Computed values

compound	space group	method	result
potassium rhodizonate (KC₃O₃)	-	r²SCAN shifted to the HSE06 gap	theoretical absorption threshold measured from the band-gap energy 0.10 eV; direct optical absorption onset E_onset at 10 μm⁻¹ 1.90 eV
RbPdPaS₃	Cmcm, #63	r²SCAN+rVV10 shifted to the HSE06 gap	theoretical absorption threshold measured from the band-gap energy 0.30 eV; direct optical absorption onset E_onset at 10 μm⁻¹ 1.98 eV; direct absorption coefficient at 589 nm 7.2 per μm; ideal solar cell efficiency η (thickness L = 0.5 μm, direct absorption) 20.9 %